First-principles data

| Crystal | Space group | Functional | Result |
|---|---|---|---|
| Th2Hg | I4/mcm, no. 140 | r2SCAN | interband part of Im ε(ω) at a photon energy of 3 eV 7.8; interband part of Im ε(ω) at a photon energy of 5 eV 5.4 |
| NiIrSn2 | Pmma | r2SCAN | interband part of Im ε(ω) at a photon energy of 3 eV 11; interband part of Im ε(ω) at a photon energy of 5 eV 9.2 |
| TlInBi | P-6m2, no. 187 | r2SCAN+rVV10 | interband part of Im ε(ω) at a photon energy of 0.5 eV 79; interband part of Im ε(ω) at a photon energy of 0.75 eV 89; interband part of Im ε(ω) at a photon energy of 1 eV 65; interband part of Im ε(ω) at a photon energy of 1.25 eV 37; interband part of Im ε(ω) at a photon energy of 1.5 eV 27; interband part of Im ε(ω) at a photon energy of 2 eV 18 |
| HfTiIn2 | P4/mmm | r2SCAN | interband part of Im ε(ω) at a photon energy of 0.5 eV 46; interband part of Im ε(ω) at a photon energy of 0.75 eV 33; interband part of Im ε(ω) at a photon energy of 1 eV 31; interband part of Im ε(ω) at a photon energy of 1.25 eV 25; interband part of Im ε(ω) at a photon energy of 1.5 eV 21; interband part of Im ε(ω) at a photon energy of 2 eV 16 |
| SrIn2Al2 | I4/mmm, no. 139 | r2SCAN | interband part of Im ε(ω) at a photon energy of 0.5 eV 21; interband part of Im ε(ω) at a photon energy of 0.75 eV 14; interband part of Im ε(ω) at a photon energy of 1 eV 13; interband part of Im ε(ω) at a photon energy of 1.25 eV 19; interband part of Im ε(ω) at a photon energy of 1.5 eV 23; interband part of Im ε(ω) at a photon energy of 2 eV 32 |
| Ca2Ni3Ge | R-3m, no. 166 | r2SCAN | interband part of Im ε(ω) at a photon energy of 3 eV 6.7; interband part of Im ε(ω) at a photon energy of 5 eV 6.2 |
| YSc2MgC | P4/mmm, no. 123 | r2SCAN | interband part of Im ε(ω) at a photon energy of 3 eV 11; interband part of Im ε(ω) at a photon energy of 5 eV 7.4 |
| RhAu7 | Fm-3m, no. 225 | r2SCAN | interband part of Im ε(ω) at a photon energy of 3 eV 7.6; interband part of Im ε(ω) at a photon energy of 5 eV 5.6 |